| Compound | Symmetry | System | Method | Remark | Result |
|---|---|---|---|---|---|
| Ba(ClO<sub>3</sub>)<sub>2</sub>·H<sub>2</sub>O | C2/c | substitutional nitrogen on the oxygen site (NO), at (0.12, 0.36, 0.12), Wyckoff 8f | r2SCAN with HSE06 band edges | - | (+1/0) CTL above the VBM 1.26 eV; (+1/0) CTL below the CBM 5.84 eV; (0/-1) CTL above the VBM 2.90 eV; (0/-1) CTL below the CBM 4.20 eV |
| Ga<sub>4</sub>SnS<sub>7</sub> | Pc | hydrogen at an interstitial site (H<sub>i</sub>) | HSE06 | - | (+1/-1) CTL above the VBM 2.09 eV; (+1/-1) CTL below the CBM 1.15 eV |
| a-Al<sub>18.18</sub>O<sub>63.64</sub>Zr<sub>18.18</sub> | - | substitutional rhodium on the aluminum site (RhAl), ⟨…⟩ over sites | HSE06 | this method failed its lab check; a learned potential made the glass | (+1/0) CTL above the VBM 1.53 eV; (+1/0) CTL below the CBM 3.74 eV; (0/-1) CTL above the VBM 2.74 eV; (0/-1) CTL below the CBM 2.53 eV; (-1/-2) CTL above the VBM 3.68 eV; (-1/-2) CTL below the CBM 1.60 eV |
| alpha-magnesium arsenide | - | substitutional germanium on the arsenic site (GeAs), Wyckoff site 8a, x = 0, y = 0, z = 0 | r2SCAN with HSE06 band edges | - | (0/-1) CTL above the VBM 0.83 eV; (0/-1) CTL below the CBM 1.22 eV |